DFT results

Task: estimate the DFT (r2SCAN) result for Ca2Ga3Si (Cm).
Answer: reflectance (450 nm) 60 %, reflectance (550 nm) 48 %, reflectance (633 nm) 49 % and reflectance (650 nm) 50 %

Q: What does DFT (r2SCAN) give for Cr2K2O7 (C2/c)?
A: The electronic permittivity is 2.84, the ionic permittivity is 3.58, the refractive index is 1.68, the birefringence is 0.110, the reflectance below the gap is 0.065 and the electronic polarisability is 16.1 Å³ per formula unit.
In experiments on Cr2K2O7 (P-1), the refractive index is 1.738 (at 589 nm).

Task: estimate the r2SCAN+rVV10 result for ordered Hg0.25Cd0.75Se (P63mc).
Answer: density 6.20 g/cm³, energy above competing phases 11 meV/atom and cohesive energy 2.54 eV/atom

Task: estimate the r2SCAN+D3(BJ) result for GeI3 (R-3) (-1.5% equibiaxial strain in (10-10)).
Answer: energy relative to the unstrained cell 1.321 meV/atom and mean in-plane stress, positive in tension -0.296 GPa

Task: estimate the DFT (r2SCAN) result for Au3Na2Si2 (C2/m).
Answer: electrons per atom (filled shells, Au 5d) 9.7, band centre from the Fermi level (filled shells, Au 5d) -4.91 eV, electrons per atom (filled shells, Si 3p) 3.3 and band centre from the Fermi level (filled shells, Si 3p) -3.46 eV

Task: estimate the DFT-PBEsol result for C2Mg (P42/mnm).
Answer: calculated band gap 2.33 eV

Q: What does the Bethe-Salpeter equation (on r2SCAN's bands) give for Mg2N3V (Cmc21) (gap: G0W0)?
A: The binding energy of the lowest singlet exciton by the Bethe-Salpeter equation is 0.663 eV, the height of the first bright exciton above the lowest singlet is 13 meV, the separation of the lowest singlet from the first that isn't dark is 13 meV and the height of the lowest singlet exciton above the lowest triplet is 168.4 meV.

Q: What does DFT (r2SCAN) give for Cu2InGe (P21/m)?
A: The width of hyperbolic range is 0.00 eV and the mean interband ε2 from 800 to 2500 nm is 43.

Task: estimate the RPBE result for the (001) surface of N2OZr8 (C2/m).
Answer: adsorption energy of H by RPBE -1.32 eV

Task: estimate the r2SCAN+rVV10 with dielectric-dependent hybrid r2SCAN band edges result for cubic BeSe(110)/cubic CuCl(110) (remark: not checked against measurements).
Answer: valence offset (film less substrate) -0.13 eV and conduction offset (film less substrate) 0.73 eV

Task: estimate the hybrid DFT (HSE06) result for GaMo4S8 (F-43m).
Answer: calculated band gap 1.00 eV

Q: What does r2SCAN+rVV10 give for BaIn2Te4 (Cccm)?
A: The volume is 38.2 Å³ per atom.

Task: estimate the r2SCAN+U result for TlGdCu2F8 (I422).
Answer: formation energy -2.71 eV per atom

Q: What does r2SCAN+rVV10 give for a tetragonal InGaAs2(100) [zincblende (110)]/tetragonal LaCuOSe(102) junction?
A: The work of separation is 0.801 J/m², the shortest distance across is 2.23 Å and the interface dipole is 0.936 eV.

Q: What does hybrid DFT (HSE06) give for Ag2HgGeTe2S2 (C2)?
A: The calculated band gap is 0.86 eV.

Q: What does MACE-MPA-0 (machine-learned potential) give for Hf2Nb2Se3STe4 (P1) (remark: doubtful: it includes the strain energy of another functional's geometry)?
A: The energy of mixing from HfNbSe2Te2 and HfNbS2Te2 in the Cm structure is 1.541 meV/atom.

Task: estimate the DFT (r2SCAN) result for AmFr5O6 (C2/m).
Answer: electron mass (at 6° from [101]) 4.8 m_e, electron mass (along b) 11 m_e and electron mass (at 4° from [10−1]) 16 m_e

Q: What does DFT (r2SCAN) give for BaGa3Mg5 (Cmcm)?
A: The shear modulus is 24 GPa and the Young's modulus is 60 GPa.

Task: estimate the DFT (r2SCAN) result for Ga3PdZr3 (C2/m).
Answer: elastic constant (C44) 94.9 GPa, elastic constant (C55) 68.3 GPa, elastic constant (C66) 79.6 GPa, elastic constant (C15) 0.0 GPa, elastic constant (C25) 2.1 GPa and elastic constant (C35) 1.7 GPa

Task: estimate the DFT (r2SCAN) result for Na10Sn12Sr (I-43m) (at 300 kelvin).
Answer: frequency below which heat is carried in 100 nm grains (50%) 20 cm-1 and frequency below which heat is carried in 100 nm grains (90%) 81 cm-1

Task: estimate the DFT (r2SCAN) result for CN2O2Y6 (C2/m).
Answer: permittivity at 633 nm (ε1) 0.50 and permittivity at 633 nm (ε2) 5.7

Q: What does DFT (r2SCAN) give for the (100) surface of Pd5SiSn (P4/mmm) (terminated by Pd3Si over Pd2Sn)?
A: The work function is 4.87 eV.

Q: What does DFT (r2SCAN) give for Ga4IrNi3 (I4/mmm)?
A: The formation energy is -0.36 eV per atom.

Q: What does r2SCAN+rVV10 with HSE06 band edges give for a hydrogen interstitial defect in O12S3Sn2 (P-1) (remark: further charges may be stable)?
A: The transition level above valence band (+1/-1) is 2.67 eV and the transition level below conduction band (+1/-1) is 1.95 eV.

Task: estimate the hybrid DFT (HSE06) result for BaCo2V2O8 (I41/acd).
Answer: electronic permittivity 4.24, refractive index 2.06, birefringence 0.023, reflectance below the gap 0.120 and electronic polarisability 20.3 Å³ per formula unit

Q: What does DFT (r2SCAN) give for S2SrY (R-3m)?
A: The states at the Fermi level is 0.35 per eV per atom.

Task: estimate the hybrid DFT (HSE06) result for a nitrogen interstitial defect adjacent to a sulfur-on-oxygen substitution in monoclinic HfO2 (P21/c) (remark: S_O–N_i(-1) can rearrange into a lower defect; S_O–N_i can rearrange into a lower defect; N_i can rearrange into a lower defect; a level of S_O–N_i may be missing).
Answer: binding energy (positive if they attract) (S_O(0) + N_i(-1) → S_O–N_i(-1)) 0.10 eV

Task: estimate the DFT (r2SCAN) result for As2HfO7 (C2/c).
Answer: field gradient Vzz (Hf) 7.61 ×10²¹ V/m², field gradient's asymmetry (Hf) 0.61, quadrupole coupling size (Hf) 620 MHz, highest NQR line (Hf) 128 MHz, field gradient Vzz (As) 10.1 ×10²¹ V/m² and field gradient's asymmetry (As) 0.15

Q: What does r2SCAN shifted to the HSE06 gap give for SZn (P3m1)?
A: The refractive index at long wavelengths is 2.28, the electronic permittivity is 5.21, the refractive index at 589 nm is 2.37, the birefringence at long wavelengths is 0.004, the birefringence at 589 nm is 0.005 and the Abbe number is 20.
Measurements on SZn (phase not stated) find an electronic permittivity of 5.07 (square of refractive index, labelled sodium D line). Measurements on SZn (wurtzite, P63mc) find a size of the birefringence of 0.02. Measurements on SZn (zincblende, F-43m) find a refractive index of 2.3.

Q: What does DFT (r2SCAN) give for CuSb3Sn2 (Cc)?
A: The density is 5.81 g/cm³, the energy above competing phases is 19 meV/atom, the cohesive energy is 3.00 eV/atom and the states at Fermi level is 0.05 per eV per atom.

Task: estimate the DFT (r2SCAN) result for Ag3Ba4Pt (Pmm2).
Answer: states at Fermi level with spin-orbit coupling 0.71 per eV per atom

Q: What does r2SCAN+SOC give for positive charge carriers (holes) in B2F2O3Pb (P31m)?
A: The Seebeck coefficient at 900 K (doping 1e+18 per cm³) is 853 μV/K, the Seebeck coefficient at 900 K (doping 1e+19 per cm³) is 654 μV/K, the Seebeck coefficient at 900 K (doping 1e+20 per cm³) is 456 μV/K and the Seebeck coefficient at 900 K (doping 1e+21 per cm³) is 258 μV/K.